Computed values

SevenNet-l3i5 (machine-learned potential) gives rhombohedral intermetallic Mg₂MnGa₃ (space group No. 166) a unit cell volume (hexagonal axes) of 300.9 Å³ and a number of atoms in the cell of 18.
PBE gives NaLaSn2O6 (space group I-42m) a unit cell volume (Z = 2) of 272.7 Å³.
PET-OMat-S (machine-learned potential) predicts that monoclinic intermetallic Pt₂Mg₃ (space group No. 12) has a unit cell volume (10 atoms) of 188.2 Å³.
MACE-MPA-0+D3(BJ) (machine-learned potential) predicts that orthorhombic rubidium thallium arsenide Rb₂TlAs (space group No. 38) has a unit cell volume of 304.4 Å³ and a number of atoms in the cell of 8.
r2SCAN+rVV10 predicts that tetragonal TlPbTe₂F₂ (space group No. 99) has a unit cell volume of 162.0 Å³ and a number of atoms in the cell of 6.
SevenNet-l3i5 (machine-learned potential) gives tetragonal lanthanum iron silicide LaFe₂Si₂ (space group No. 139) a unit cell volume of 162.9 Å³ and a number of atoms in the cell of 10.
r²SCAN gives rhombohedral nickel platinum fluoride NiPtF₆ (space group No. 148) a unit cell volume (hexagonal axes, Z = 3) of 285.4 Å³.
r²SCAN gives tetragonal barium lanthanum oxide BaLa₃O₃ (space group No. 129) a unit cell volume of 1655 Å³ and a number of formula units Z of 10.
MACE-MPA-0+D3(BJ) (machine-learned potential) predicts that triclinic AsSI (space group No. 2) (remark: doubtful) has a unit cell volume of 166.2 Å³, a number of formula units Z of 2 and a volume per atom of 27.70 Å³.
r2SCAN+rVV10 gives Ca5Au4 (space group P21/c) a unit cell volume of 462.6 Å³ and a number of atoms in the cell of 18.
PBEsol predicts that tetragonal silver lanthanum ruthenium germanide AgLaRu₂Ge₂ (space group No. 99) has a unit cell volume of 113.1 Å³, a number of atoms in the cell of 6 and a volume per atom of 18.85 Å³.
optB88-vdW predicts that rhombohedral Hg₆SSe₅ (space group No. 146) has a unit cell volume (hexagonal axes) of 1079 Å³, a number of atoms in the cell of 36 and a volume per atom of 29.97 Å³.
PBEsol gives orthorhombic magnesium mercury sulfide MgHg₂S₃ (space group No. 36) a unit cell volume of 584.2 Å³ and a number of atoms in the cell of 24.
r²SCAN gives Nb6RuAl (space group Pm-3) a unit cell volume (Z = 1) of 137.2 Å³.
r²SCAN gives Sc2PtAl8 (space group P4/mmm) a unit cell volume (11 atoms) of 189.0 Å³ and a volume per atom of 17.18 Å³.
PBEsol predicts that rhombohedral MgCd₄Se₂Te₃ (space group No. 160) has a unit cell volume (hexagonal axes, 30 atoms) of 947.0 Å³.
r2SCAN+rVV10 gives monoclinic C₁₀H₆Br₂Cl₄CuN₂ (space group No. 15) a unit cell volume of 1467 Å³ and a number of atoms in the cell of 100.
r²SCAN gives tetragonal Cu₂SeCl (space group No. 122) a unit cell volume (Z = 4) of 322.2 Å³.
AM05 predicts that cubic K₄H₃I (space group No. 221) has a unit cell volume of 265.5 Å³, a number of atoms in the cell of 8 and a volume per atom of 33.19 Å³.
PET-OMAD-S (machine-learned potential) gives MnP-type PdGe (space group No. 62) a unit cell volume of 126.5 Å³ and a number of atoms in the cell of 8.
r2SCAN+D4 predicts that monoclinic GeAs (space group C2/m) has a unit cell volume (24 atoms) of 571.7 Å³ and a volume per atom of 23.82 Å³.
r2SCAN+rVV10 predicts that Sc2In3PuTe6 (space group C2/m) has a unit cell volume of 757.2 Å³ and a number of atoms in the cell of 24.
r2SCAN+U gives rhombohedral lanthanum copper gallium oxide La₂CuGaO₆ (space group No. 155) a unit cell volume (hexagonal axes, Z = 6) of 702.0 Å³.
PBEsol predicts that IrNi3Si4 (space group Pm) has a unit cell volume of 100.0 Å³, a number of formula units Z of 1 and a volume per atom of 12.50 Å³.
PBEsol gives tetragonal Pd₄SiP (space group No. 123) a unit cell volume of 90.24 Å³, a number of atoms in the cell of 6 and a volume per atom of 15.04 Å³.
SevenNet-0 (machine-learned potential) gives orthorhombic intermetallic Ca₃Sn₅ (space group No. 63) a unit cell volume of 911.4 Å³ and a number of formula units Z of 4.
PBEsol gives rhombohedral bismuth scandium oxide BiScO₃ (space group No. 161) a unit cell volume (hexagonal axes, 30 atoms) of 405.4 Å³ and a volume per atom of 13.51 Å³.
r²SCAN gives hexagonal intermetallic CaMg₆Gd (space group No. 187) a unit cell volume of 208.4 Å³ and a number of atoms in the cell of 8.
PET-OMat-S (machine-learned potential) gives tetragonal zinc sulfide ZnS (space group No. 136) a unit cell volume (Z = 4) of 170.0 Å³.
PBE predicts that monoclinic V6C5 (space group C2/m) has a unit cell volume (Z = 2) of 215.2 Å³.
PBEsol predicts that cubic perovskite RbZnF₃ (space group No. 221) has a unit cell volume of 69.16 Å³ and a number of atoms in the cell of 5.
r²SCAN predicts that tetragonal ScInB₂N₄ (space group No. 123) has a unit cell volume (8 atoms) of 77.50 Å³.